DFT results

1. (010) B₄Ba₇S₁₃ surface [C2/c], outermost layer S, subsurface 2 S, from the bulk band edges: r2SCAN+rVV10 surface electron affinity (EA) 2.30 eV
2. C₉H₅N [P-1]: rVV10 hole effective mass (harmonic mean over directions) 2.864 m_0
3. AgBiCl₂S [Cmcm], Bi vacancy (V_Bi): r2SCAN with HSE06 band edges transition level ε(2-/3-) measured from the VBM 0.51 eV, transition level ε(2-/3-) measured down from the CBM 1.45 eV
4. CoGdGe [P4/nmm], double counting: fixed, bands: pbesol, kelvin: 600: PBEsol+DMFT at 600 K with a fixed double counting, paramagnetic paramagnetic DMFT band gap 0.0 eV, m*/m_band (DMFT) 1.80, linear specific-heat coefficient γ (DMFT, per f.u.) 14.5 mJ/(mol K²), DMFT long-time local moment along one axis in the paramagnetic state, maximum over sites 0.50 Bohr magnetons, largest DMFT instantaneous on-site magnetic moment (z component) 1.49 Bohr magnetons
5. Nb2AlSb3 [P-4m2]: r2SCAN reflectance at a wavelength of 450 nm 49 %, reflectance at a wavelength of 550 nm 48 %, reflectance at a wavelength of 633 nm 47 %, reflectance at a wavelength of 650 nm 47 %
6. trigonal La₂O₃(0001)/trigonal La₂O₂S(0001) junction: r2SCAN+rVV10 interface separation energy 2.14 J m⁻², closest atomic contact across the interface 2.39 Å, interfacial dipole shift -0.226 eV
7. CrHO₂Sr [P4/mmm]: r2SCAN energy above hull (E_hull) 0.0 meV atom⁻¹, atomization energy per atom 4.80 eV per atom, calculated density 5.23 g cm⁻³
8. Se₅V₃ [P-1]: r2SCAN+rVV10 average volume per atom 20.0 Å³ per atom
9. O₆PtSr₂Ti [Fm-3m]: r2SCAN ΔE_f -2.62 eV per atom
10. Cs₂F₂₆HK₇Ti₄ [Cm]: HSE06 calculated direct band gap 4.91 eV
11. Cu₃MnTi₈ [P4/mmm]: r2SCAN average QTAIM atomic volume of Mn 19.1 Å3, average QTAIM atomic volume of Cu 18.1 Å3
12. CaY₂ [Cmcm]: r2SCAN calcium electric field gradient (V_zz) -1.16 ×10²¹ V/m², η_Q(Ca) 0.45, modulus of the calcium nuclear quadrupole coupling e²Qq/h 1.15 MHz, max. NQR freq. (Ca) 0.241 MHz